Simulation summary

[r2SCAN meta-GGA] LaYCu2GeSi (P3m1): states at the Fermi level per eV per atom of its element (Si 3p) = 0.12
[r2SCAN+rVV10] BaRbSbSe4 (P21/m): electrons per atom (filled shells, Sb 5p) = 2.7, electrons per atom (filled shells, Se 4p) = 4.8, band centre from the valence band top (filled shells, Se 4p) = -1.55 eV
[r2SCAN meta-GGA] Ag4Ba2MgZn3 (P-4m2): reflectance (450 nm) = 73 %, reflectance (550 nm) = 76 %, reflectance (633 nm) = 72 %, reflectance (650 nm) = 71 %
[HSE12s+SOC] TaNb3Se2 (P4mm), +3% biaxial strain in the (001) plane, other dimensions held: theoretical band gap = 0.00 eV
[DFT (PBEsol)] Au4MgTi (Cmmm): bulk modulus = 148 GPa
[HSE06 hybrid DFT] As2Ba5 (C2/c): theoretical band gap = 0.00 eV
[HSE06 hybrid DFT] Br6LiMgSc (P-31c): theoretical band gap = 4.28 eV
[r2SCAN meta-GGA] Cl2In2O5Ra3 (I4/mmm): vibrational free energy (50 K) = 38 meV/atom, vibrational free energy (100 K) = 34 meV/atom, vibrational free energy (200 K) = 15 meV/atom, vibrational free energy (298 K) = -14 meV/atom, vibrational free energy (600 K) = -143 meV/atom, vibrational free energy (1000 K) = -373 meV/atom
[r2SCAN+rVV10] Br5Ga3 (P4/mmm): formation energy = -0.56 eV per atom
[r2SCAN+rVV10] hexagonal MoSe2(0001) with a fluorite-type NiSi2(111) overlayer (remark: this method failed a lab check: work of separation): work of separation = 0.392 J/m²
[r2SCAN + SOC] Na2GeO2(OH)2·5H2O (P21): valence spin splitting = 0.00 meV, conduction spin splitting = 0.00 meV
[r2SCAN+rVV10] Ba6Te5S (C2/m): electron effective mass = 0.40 electron masses